| Formula | Space group | Theory | Electron density-of-states effective mass [mₑ] | Effective conduction band density of states (300 K) [cm^-3] | Energy separation to the next conduction band [eV] | Effective mass of holes [mₑ] | Hole density-of-states effective mass [mₑ] | Effective density of states in the valence band at 300 K [cm^-3] |
|---|---|---|---|---|---|---|---|---|
| monoclinic TlPb$_2$LaSe$_4$ | P2/m | r2SCAN+rVV10 | 1.3 | 3.8e+19 | 0.09 | 0.26 | 0.26 | 3.4e+18 |
| BaYSi4N7 | P63mc | r²SCAN | 0.50 | 8.9e+18 | 0.11 | 2.0 | 5.3 | 3.1e+20 |
| Cs4Al2S5 | P-1 | r2SCAN+rVV10 | 0.65 | 1.3e+19 | 0.18 | 7.6 | 6.8 | 4.4e+20 |
| β-B2O3 | Cmc21 | r²SCAN | 0.63 | 1.3e+19 | 0.65 | 3.0 | 7.6 | 5.3e+20 |
| orthorhombic NH$_4$(HBr)Br | Imm2 | r2SCAN+rVV10 | 0.40 | 6.4e+18 | 1.13 | 1.2 | 14 | 1.4e+21 |
| Na3TbTm2Te6 | C2/m | r2SCAN+rVV10 | 1.3 | 3.7e+19 | 0.31 | 0.50 | 1.0 | 2.7e+19 |
| tetragonal ordered Sr$_{0.5}$Ca$_{0.5}$S | P4/nmm | r2SCAN+rVV10 | 0.91 | 2.2e+19 | 0.00 | 0.92 | 1.8 | 5.8e+19 |
| monoclinic CsNaAgAs | P2$_1$/m | r2SCAN+rVV10 | 0.44 | 7.3e+18 | 0.09 | 2.0 | 2.9 | 1.2e+20 |